Simulation summary

t-HfO2 (100) on top of ScPtSb (110) was studied in r2SCAN+rVV10, where its work of separation (WoS) equals 1.72 J/m2, its shortest nearest-neighbour distance across the interface equals 2.14 Å and its dipole potential step across the interface equals -1.96 eV. ZrH2 (101) on top of Nd2O2Te (101) was studied in r2SCAN+rVV10 (remark: this method failed a lab check: work of separation), where its work of separation (WoS) equals 0.84 J/m2. Ag (001) deposited on Ta-terminated tungsten carbide-structured TaN (10−12) was studied in r2SCAN+rVV10, where its interfacial cleavage energy equals 2.66 J/m2, its metal–substrate work of adhesion Wa (not exceeding 2σ_metal) equals 2.59 J/m2, its wetting angle equals 0 deg and its interlayer distance at the interface equals 1.86 Å. Within r2SCAN+rVV10, hexagonal GaN (10-10) on top of MgGeN2 (100), fit 2 is found to have a work of separation (WoS) of 3.80 J/m2, a shortest nearest-neighbour distance across the interface of 1.90 Å and a dipole potential step across the interface of 0.605 eV. NdZn (100) on top of YScO3 (100) was studied in r2SCAN+rVV10 (remark: this method failed a lab check: work of separation), where its work of separation (WoS) equals 1.49 J/m2. Within r2SCAN+rVV10, Ti2N (210) on top of SrAl4O7 (100) (remark: this method failed a lab check: work of separation) is found to have a work of separation (WoS) of 1.42 J/m2. Within r2SCAN+rVV10, Pt3Te4 (0001) on top of TaIr3 (111) is found to have a work of separation (WoS) of 2.09 J/m2, a shortest nearest-neighbour distance across the interface of 2.57 Å and a contact potential difference of -0.60 eV. Within r2SCAN+rVV10, Ta (100) on top of Cu (100), fit 3 is found to have a work of separation (WoS) of 3.45 J/m2, a shortest nearest-neighbour distance across the interface of 2.50 Å and a contact potential difference of -0.799 eV. SiGe (110) on top of hexagonal BN (0001) was studied in r2SCAN+rVV10, where its work of separation (WoS) equals 0.275 J/m2, its shortest nearest-neighbour distance across the interface equals 3.35 Å and its dipole potential step across the interface equals 0.478 eV. I-42d CuAlTe2(103) on I-42d AgInS2(103) was studied in r2SCAN+rVV10, where its interfacial separation energy per unit area equals 1.54 J/m2, its smallest atom-to-atom distance between the two slabs equals 2.25 Å and its potential energy step across the interfacial dipole layer equals -0.32 eV. Within r2SCAN+rVV10, hexagonal BN (0001) on top of SrMg2Bi2 (10-11) is found to have a work of separation (WoS) of 0.297 J/m2, a shortest nearest-neighbour distance across the interface of 2.92 Å and a dipole potential step across the interface of -0.731 eV. Within r2SCAN+rVV10, LiZnN (110) on top of BiScO3 (010) is found to have a work of separation (WoS) of 1.39 J/m2 and a shortest nearest-neighbour distance across the interface of 1.73 Å. I-42d CuInS2(101) on F-43m InP(110) was studied in r2SCAN+rVV10, where its work of separation (WoS) equals 0.966 J/m2, its shortest nearest-neighbour distance across the interface equals 2.52 Å and its dipole potential step across the interface equals 0.468 eV. Within r2SCAN+rVV10, CaIn2P2 (0001) on top of TiS3 (001) is found to have a work of separation (WoS) of 1.04 J/m2, a shortest nearest-neighbour distance across the interface of 2.48 Å and a dipole potential step across the interface of -1.35 eV. PbS (110) on top of CuGaS2 (110) was studied in r2SCAN+rVV10, where its work of separation (WoS) equals 0.629 J/m2, its shortest nearest-neighbour distance across the interface equals 2.30 Å and its dipole potential step across the interface equals -1.28 eV. Tm (10-11) on top of BaGeF6 (11-20) was studied in r2SCAN+rVV10 (remark: this method failed a lab check: work of separation), where its work of separation (WoS) equals 4.00 J/m2. TiN (001) deposited on Hf-terminated HfB2 (0001) was studied in r2SCAN+rVV10, where its interfacial cleavage energy equals 2.89 J/m2, its metal–substrate work of adhesion Wa (not exceeding 2σ_metal) equals 2.89 J/m2, its wetting angle equals 52 deg and its interlayer distance at the interface equals 2.24 Å. Within r2SCAN+rVV10, Os (0001) deposited on BaO-terminated BaSnO3 (001) (remark: the interface didn't stay intact; this method failed a lab check: a work of adhesion's change between two substrates) is found to have an interfacial cleavage energy of 0.78 J/m2, a metal–substrate work of adhesion Wa (not exceeding 2σ_metal) of 0.78 J/m2 and a wetting angle of 142 deg. AlGa3N4 (010) [wurtzite (11-20)] on top of Ta3N5 (110) was studied in r2SCAN+rVV10, where its work of separation (WoS) equals 1.78 J/m2, its shortest nearest-neighbour distance across the interface equals 1.87 Å and its dipole potential step across the interface equals 0.37 eV. Within r2SCAN+rVV10, Pnma PdSi(101) on Fm-3m PbTe(100) (remark: this method failed a lab check: work of separation) is found to have a work of separation (WoS) of 1.02 J/m2. SrS2 (001) on top of Na2Te (111) was studied in r2SCAN+rVV10, where its work of separation (WoS) equals 0.24 J/m2, its shortest nearest-neighbour distance across the interface equals 2.85 Å and its dipole potential step across the interface equals 0.43 eV. C2/m As2Te3(100) on Pm-3m SrTiO3(100) was studied in r2SCAN+rVV10, where its work of separation (WoS) equals 0.293 J/m2, its shortest nearest-neighbour distance across the interface equals 2.98 Å and its dipole potential step across the interface equals -0.485 eV. Within r2SCAN+rVV10, InGaAs2 (100) [zincblende (110)] on top of InGaO3 (11-20) is found to have a work of separation (WoS) of 1.08 J/m2, a shortest nearest-neighbour distance across the interface of 2.12 Å and a dipole potential step across the interface of 0.72 eV. Within r2SCAN+rVV10, CrSb (10-11) on top of TiN (100) is found to have a work of separation (WoS) of 2.05 J/m2, a shortest nearest-neighbour distance across the interface of 1.94 Å and a contact potential difference of 0.68 eV.